According to r2SCAN meta-GGA, Al₄Ga₃InN₈ in R3m has a volume of the conventional unit cell (hexagonal axes) of 546.4 Å³ and a number of formula units Z of 3. According to PET-OMat-S (machine-learned potential), beryllium oxide (BeO) in P4₂/mnm has a volume of the conventional unit cell of 58.66 Å³, a number of formula units Z of 4 and a volume per atom of 7.332 Å³. According to r2SCAN meta-GGA, Pd₂Ti in Immm has a volume of the conventional unit cell (Z = 2) of 91.08 Å³. According to rev-vdW-DF2, SnNbSe₄ in C2/m has a volume of the conventional unit cell (12 atoms) of 293.8 Å³. At the SevenNet-l3i5 (machine-learned potential) level, hafnium titanate (HfTiO₄) in Pc (remark: doubtful) shows a volume of the conventional unit cell of 136.2 Å³ and a number of atoms in the cell of 12. At the DFT (PBEsol) level, sulphur dioxide (SO₂) in Ama2 shows a volume of the conventional unit cell (Z = 4) of 181.9 Å³. According to rev-vdW-DF2, HfSiC₂ in P6₃mc has a volume of the conventional unit cell of 105.0 Å³ and a number of atoms in the cell of 8. According to DFT-LDA, ζ′-SnAu₅ has a volume of the conventional unit cell (hexagonal axes, 18 atoms) of 317.1 Å³.